## Zr5Ga3 in No. 193
r2SCAN results
average interband ε2 from 800 to 2500 nm: 31.1
spectrally averaged (700–1350 nm) volume-normalised absorption of a small nanosphere in water: 4.5 μm² per μm³
spectrally averaged (400–700 nm) volume-normalised absorption of a small nanosphere in water: 16.0 μm² per μm³

## LiLu2Ir in Fm-3m
r2SCAN results
average interband ε2 from 800 to 2500 nm: 20.1
spectrally averaged (700–1350 nm) volume-normalised absorption of a small nanosphere in water: 9.3 μm² per μm³
spectrally averaged (400–700 nm) volume-normalised absorption of a small nanosphere in water: 18.4 μm² per μm³

## HgCd2 in No. 139
r2SCAN results
average interband ε2 from 800 to 2500 nm: 34.8
spectrally averaged (700–1350 nm) volume-normalised absorption of a small nanosphere in water: 2.6 μm² per μm³
spectrally averaged (400–700 nm) volume-normalised absorption of a small nanosphere in water: 7.3 μm² per μm³

## Ti3AlC in Pm-3m
r2SCAN results
average interband ε2 from 800 to 2500 nm: 18.7
spectrally averaged (700–1350 nm) volume-normalised absorption of a small nanosphere in water: 4.9 μm² per μm³
spectrally averaged (400–700 nm) volume-normalised absorption of a small nanosphere in water: 10.4 μm² per μm³